Simulation summary

DD-r2SCANH predicts that Hg2Zn4TeSSe4 (space group C2, No. 5) has a calculated bandgap of 1.44 eV.